InGaSSe2 (Cc, No. 9) by r2SCAN+SOC (remark: doubtful: it includes the strain energy of another functional's geometry) → energy of mixing from Ga2SSe2 and In2SSe2 in the Imm2 structure -2.050 meV/atom